DFT results

| compound | symmetry | theory | magnetic moment per atom [Bohr magnetons per atom] |
|---|---|---|---|
| Cl₆Cs₂IrLi | P3̄m1 | r2SCAN+rVV10 | 0.00 |
| NiO₆Pt₃ | Cmmm | r2SCAN+U | 0.00 |